Computed values

crystal & symmetry & theory & calculated minimum direct band gap [eV] \\
\hline
SrCaSn & Pnma & HSE06 & 0.68 \\